formula; space group; theory; cohesive energy with spin-orbit coupling [eV/atom]
Mg3 O8 Ta2; C2/c; DFT-r2SCAN; 6.35
Ca2 N2 Pt1; I4/mmm; DFT-r2SCAN; 4.63
Ti5Ir3; P63/mcm; DFT-r2SCAN; 6.07
Li7OsO6; P1; DFT-r2SCAN; 4.44
Cl4 O1 Os1 Rb1; C2/m; r²SCAN+rVV10; 3.72
Cu3 Li3 S8 Ta2; I222; DFT-r2SCAN; 4.45